Calculated properties

When orthorhombic La6Fe [Pnma, no. 62] is calculated with r2SCAN meta-GGA, the iron electric field gradient (Vzz) is 1.51 ×10²¹ V/m² and the EFG asymmetry parameter η at the Fe site is 0.88. When amorphous Ge30Te50S20 is calculated with r2SCAN+rVV10 (remark: a learned potential made the glass; its conductivities tend to be high), the glass-limit thermal conductivity at 300 K from Cahill's formula is 0.26 W m⁻¹ K⁻¹, the Cahill-Pohl minimum thermal conductivity at high temperature is 0.27 W m⁻¹ K⁻¹, the vL is 2.32 km/s and the transverse sound velocity vt is 1.26 km/s.